Simulation summary

## Zn4SSeTe2 (I-42m)
PET-MAD-S 1.6 (machine-learned potential) results
volume of the conventional unit cell: 394.9 Å³
number of atoms in the cell: 16
volume per atom: 24.68 Å³

## SrSiP2 (I-42d)
DFT-r2SCAN results
unit cell volume (16 atoms): 367.8 Å³

## mäkinenite (nickel selenide)
rev-vdW-DF2 results
cell volume V (hexagonal axes, Z = 9): 285.6 Å³

## CsLiPbF6 (P312)
optB88-vdW results
conventional cell volume: 175.4 Å³
number of atoms in the cell: 9

## TaNbAsP (Imm2)
DFT (LDA) results
unit cell volume: 129.1 Å³
number of formula units Z: 2
volume per atom: 16.14 Å³

## YbBe2N2 (P-3m1)
DFT-r2SCAN results
cell volume V: 45.40 Å³
number of formula units Z: 1

## CoSnF6 (R-3)
r2SCAN+rVV10 results
unit cell volume (hexagonal axes): 305.0 Å³
number of formula units Z: 3
volume per atom: 12.71 Å³

## Pb5S2SeTe2 (I4mm)
DFT-r2SCAN results
unit cell volume (20 atoms): 626.8 Å³

## Mg24ZnNi7O32 (Pm-3m)
r2SCAN+U results
unit cell volume: 592.0 Å³
number of formula units Z: 1
volume per atom: 9.250 Å³

## LiMnF4 (P21/c)
DFT-PBE results
cell volume: 138.5 Å³
number of atoms in the cell: 12

## AgZr3S6 (R-3)
DFT-r2SCAN results
volume of the unit cell (hexagonal axes, 30 atoms): 667.8 Å³

## tetragonal bismuth oxide bromide
HSEsol results
volume of the unit cell: 126.1 Å³
number of formula units Z: 2

## TiNbRu2 (P4/mmm)
DFT-r2SCAN results
unit cell volume (Z = 1): 60.30 Å³

## In2NP (R3m)
DFT-PBEsol results
volume of the conventional unit cell (hexagonal axes): 242.1 Å³
number of atoms in the cell: 12

## In4P2S3 (Imm2)
DFT-r2SCAN results
unit cell volume: 484.0 Å³
number of formula units Z: 2

## Nb8Tc (I4/mmm)
DFT-r2SCAN results
volume of the unit cell (18 atoms): 315.5 Å³

## AgSnCl3 (R-3)
PET-OMat-S (machine-learned potential) results
volume of the conventional unit cell (hexagonal axes, 30 atoms): 856.4 Å³

## YSc2InN4 (I4/mmm)
DFT (LDA) results
unit-cell volume (Z = 2): 193.7 Å³
volume per atom: 12.11 Å³

## CuInSn (I4mm)
DFT-r2SCAN results
volume of the unit cell: 124.5 Å³
number of atoms in the cell: 6
volume per atom: 20.76 Å³

## KLaZrNbO6 (F-43m)
DFT-PBEsol results
unit cell volume (40 atoms): 536.3 Å³
volume per atom: 13.41 Å³

## NaScSe2 (P3m1)
DFT-r2SCAN results
unit cell volume (8 atoms): 184.2 Å³

## HfPt5Au2 (I4/mmm)
DFT-r2SCAN results
cell volume (Z = 2): 260.8 Å³
volume per atom: 16.30 Å³

## Pb2Mg6Se4Te3S (Fmm2)
DFT-HSE06 results
volume of the unit cell: 2003 Å³
number of atoms in the cell: 64

## CoCu2Al4 (R-3m)
SevenNet-0 (machine-learned potential) results
volume of the conventional unit cell (hexagonal axes): 289.3 Å³
number of formula units Z: 3